Simulation summary

| crystal | symmetry | functional | result |
|---|---|---|---|
| Mn3Se2S4 | P3m1 | r²SCAN | unit cell volume (9 atoms) 184.0 Å³; volume per atom 20.44 Å³ |
| indium chromium fluoride In₂CrF₅ | P1̄, no. 2 | r²SCAN+U | unit cell volume 264.3 Å³; number of atoms in the cell 16 |